First-principles data

## ZrMg₄N₄ (#2), Zr-on-Mg antisite (Zr_Mg), site multiplicity 2, Wyckoff letter i, coordinates 0.24, 0.55, 0.93
hybrid DFT (HSE06) results
remark: further charges may be stable
double donor level (1+/2+) above E_v: 2.31 eV
double donor level (1+/2+) below E_c: 0.10 eV
donor level (0/1+) above E_v: 2.38 eV
donor level (0/1+) below E_c: 0.03 eV

## alpha-cristobalite GeO₂ (#92), F atom occupying an O lattice site (F_O)
DD-RSH-CAM results
transition level (1−/1+) above E_v: 5.90 eV
transition level (1−/1+) below E_c: 2.29 eV

## BiB₃F₁₂ (#176), Pb atom occupying a Bi lattice site (Pb_Bi)
hybrid DFT (HSE06) results
remark: further charges may be stable
transition level (1−/1+) above E_v: 1.66 eV
transition level (1−/1+) below E_c: 6.30 eV

## Al₂CaO₄ (#11), Li atom occupying a Ca lattice site (Li_Ca)
r²SCAN with HSE06 band edges results
remark: further charges may be stable
acceptor level (1−/0) above E_v: 1.33 eV
acceptor level (1−/0) below E_c: 5.55 eV

## Cu₂BaO₂ (#141), N atom occupying an O lattice site (N_O)
r²SCAN with HSE06 band edges results
acceptor level (1−/0) above E_v: 1.49 eV
acceptor level (1−/0) below E_c: 1.09 eV

## Pr₂O₂Te (#139), F atom occupying a Te lattice site (F_Te)
DD-RSH-CAM results
remark: 4f levels left out
donor level (0/1+) above E_v: 2.59 eV
donor level (0/1+) below E_c: 0.07 eV

## double perovskite WMgSr₂O₆ (#87), Mn atom occupying a Mg lattice site (Mn_Mg)
r²SCAN with HSE06 band edges results
remark: further charges may be stable
double donor level (1+/2+) above E_v: 2.70 eV
double donor level (1+/2+) below E_c: 1.75 eV
donor level (0/1+) above E_v: 2.98 eV
donor level (0/1+) below E_c: 1.47 eV

## Hg2(AsO4)F (C2/c), interstitial H
r²SCAN with HSE06 band edges results
donor level (0/1+) above E_v: 2.18 eV
donor level (0/1+) below E_c: 0.03 eV

## chalcopyrite GaAgSe₂, Ag interstitial (Agᵢ)
hybrid DFT (HSE06) results
donor level (0/1+) above E_v: 1.39 eV
donor level (0/1+) below E_c: 0.01 eV

## monoclinic HfO2 (P21/c), C on O's site next to La on Hf's site
hybrid DFT (HSE06) results
triple donor level (2+/3+) above E_v: 3.04 eV
triple donor level (2+/3+) below E_c: 2.65 eV
transition level (0/2+) above E_v: 3.06 eV
transition level (0/2+) below E_c: 2.63 eV
acceptor level (1−/0) above E_v: 3.22 eV
acceptor level (1−/0) below E_c: 2.46 eV

## PdCaP₂O₇ (#74), Pd-on-Ca antisite (Pd_Ca)
r²SCAN with HSE06 band edges results
remark: further charges may be stable
acceptor level (1−/0) above E_v: 1.46 eV
acceptor level (1−/0) below E_c: 0.91 eV

## zinc-blende GeSi, Ca atom occupying a Ge lattice site (Ca_Ge)
r²SCAN with HSE06 band edges results
remark: further charges may be stable
acceptor level (1−/0) above E_v: 0.49 eV
acceptor level (1−/0) below E_c: 0.61 eV
double acceptor level (2−/1−) above E_v: 0.73 eV
double acceptor level (2−/1−) below E_c: 0.37 eV